DFT results

Bi1 Ca1 O3 (space group No. 146), holes by HSE06+SOC (remark: The holes are so heavy that they may hop rather than move in bands, which the calculation assumes) => Seebeck coefficient at 300 K and a carrier concentration of 1e+18 cm⁻³ 783 uV/K, Seebeck coefficient at 300 K and a carrier concentration of 1e+19 cm⁻³ 585 uV/K, Seebeck coefficient at 300 K and a carrier concentration of 1e+20 cm⁻³ 387 uV/K, Seebeck coefficient at 300 K and a carrier concentration of 1e+21 cm⁻³ 191 uV/K